Calculated properties

- Pb [Fm-3m]: r2SCAN meta-GGA cell volume (4 atoms) 124.7 Å³
- Cd8Se7Te [C2/m]: r2SCAN meta-GGA unit-cell volume 760.2 Å³, number of formula units Z 2
- Cu2CdGeTe3S [Cm]: r2SCAN+rVV10 cell volume 412.6 Å³, number of formula units Z 2, volume per atom 25.79 Å³
- Sb2O5 [C2/c]: r2SCANh unit-cell volume 318.9 Å³, number of atoms in the cell 28